DFT results

HSE06 hybrid DFT gives ordered Ga0.8Al0.2Sb (Imm2, No. 44) a volume of the unit cell (20 atoms) of 580.4 Å³.

PET-MAD-S 1.6 (machine-learned potential) gives AlSb (F-43m) a unit cell volume (8 atoms) of 236.5 Å³.

CHGNet 0.3.0 (machine-learned potential) gives RbCsCl2 (P4/mmm, No. 123) a cell volume V of 163.8 Å³, a number of formula units Z of 1 and a volume per atom of 40.96 Å³.

rSCAN gives Ca3TeC3 (P-6m2, No. 187) a conventional cell volume of 143.2 Å³ and a number of formula units Z of 1.

DFT-LDA gives Zn3AgKO4 (Cm, No. 8) a unit cell volume of 231.9 Å³ and a number of formula units Z of 2.

TM predicts that ZnTa2C (R-3m, No. 166) has a volume of the conventional unit cell (hexagonal axes, 12 atoms) of 168.8 Å³.

PET-OMat-S+D3(BJ) (machine-learned potential) predicts that Mo4SSe7 (P3m1, No. 156) has a cell volume of 233.5 Å³ and a number of formula units Z of 1.

r2SCAN meta-GGA gives Co2MoGe3 (Pmc21, No. 26) a cell volume (Z = 2) of 170.3 Å³.

r2SCAN meta-GGA predicts that B2P2O7F2 (P-1, No. 2) has a volume of the unit cell (Z = 1) of 138.5 Å³.

DFT (PBEsol) gives AuAgY2Ca2Te6 (Amm2, No. 38) a cell volume (Z = 2) of 673.9 Å³.

GAM predicts that AlPt5 (Cmmm, No. 65) has a unit cell volume of 184.7 Å³, a number of formula units Z of 2 and a volume per atom of 15.39 Å³.

DFT (PBE) predicts that MnFeNi4Pt2 (P-4m2) has a conventional cell volume (8 atoms) of 101.1 Å³.

r2SCAN+rVV10 predicts that Lu2SeS2 (Immm, No. 71) has a conventional cell volume of 252.0 Å³, a number of formula units Z of 2 and a volume per atom of 25.20 Å³.

DFT-LDA gives Al3Ga2N4As (Imm2, No. 44) a unit-cell volume (Z = 2) of 249.8 Å³ and a volume per atom of 12.49 Å³.

r2SCAN+rVV10 predicts that Ge2As2Te5 (P-3m1) has a unit cell volume (Z = 1) of 245.6 Å³.

r2SCAN meta-GGA gives bismuth niobate (Pnna, No. 52) a conventional cell volume of 336.0 Å³ and a number of formula units Z of 4.

r2SCAN meta-GGA gives SrZr2VN5 (P21/c) a cell volume of 506.9 Å³ and a number of formula units Z of 4.

MACE-MPA-0 (machine-learned potential) predicts that SnPbBa2O6 (P4/mmm, No. 123) has a unit cell volume of 155.5 Å³, a number of atoms in the cell of 10 and a volume per atom of 15.55 Å³.

r2SCAN meta-GGA gives vacancy-ordered double perovskite rubidium hexachloropalladate a cell volume V of 982.3 Å³ and a number of formula units Z of 4.

r2SCAN meta-GGA gives PtPdZn (I4mm) a cell volume (6 atoms) of 86.11 Å³.

r2SCAN meta-GGA gives TiTa5C6 (P-3m1) a volume of the conventional unit cell of 132.0 Å³ and a number of formula units Z of 1.

PET-MAD-S 1.6 (machine-learned potential) gives Cu3Hg4 (I4/mmm, No. 139) a unit cell volume of 247.1 Å³ and a number of formula units Z of 2.

PET-MAD-S 1.6 (machine-learned potential) gives ZnHg2SnTe4 (R3m, No. 160) a cell volume V (hexagonal axes, Z = 3) of 864.0 Å³ and a volume per atom of 36.00 Å³.

SevenNet-0 (machine-learned potential) predicts that CoNiGeSi (Pmc21) has a cell volume V (8 atoms) of 101.3 Å³ and a volume per atom of 12.66 Å³.